Simulation summary

TiMnO4 in P2/c, no. 13 / DFT-HSE06 (remark: not the ground state) / calculated largest eigenvalue gap in the neighborhood of the Fermi level 2.514 eV / calculated gap between the highest occupied and lowest unoccupied levels 2.514 eV / maximum local spin moment 2.734 μB